First-principles data

Q: What does LDA give for CsTiOSe [Pmm2] (remark: another spin order may be lower)?
A: The total magnetic moment per formula unit is 0.66 μB.

Task: estimate the r2SCAN result for GdSF [P4/nmm].
Answer: total magnetic moment per formula unit 0.00 μB

Task: estimate the PBE result for Ta3Mn8Hg [Cm].
Answer: total magnetic moment per formula unit 0.00 μB

Task: estimate the PBEsol result for Cs2MoCl6 [Fm-3m].
Answer: total magnetic moment per formula unit 2.00 μB

Task: estimate the r2SCAN result for CrPt [P4/mmm] (remark: not the ground state).
Answer: total magnetic moment per formula unit 2.68 μB

Q: What does PBE0 give for LuAlB2O6 [C2/c]?
A: The total magnetic moment per formula unit is 0.00 μB.

Q: What does PBEsol give for Mn2NiO3 [P-3m1] (remark: doubtful: the cells may differ in a second way, such as a distortion that only some of them made, so their differences needn't come from the stated change; another spin order may be lower)?
A: The total magnetic moment per formula unit is 10.60 μB.

Task: estimate the r2SCAN result for Ca5Se4S [Immm].
Answer: total magnetic moment per formula unit 0.00 μB

Q: What does r2SCAN give for Mn2Si3O8 [P222_1]?
A: The total magnetic moment per formula unit is 0.00 μB.

Task: estimate the r2SCAN+U result for Rb3Ni2F8 [Pmma].
Answer: total magnetic moment per formula unit 0.00 μB

Q: What does HSE03 give for Mg4CoNiO6 [C2/m] (remark: another spin order may be lower)?
A: The total magnetic moment per formula unit is 5.00 μB.

Q: What does r2SCAN+U give for Sr10Mg2Fe3Mo5O30 [P-1]?
A: The total magnetic moment per formula unit is 0.00 μB.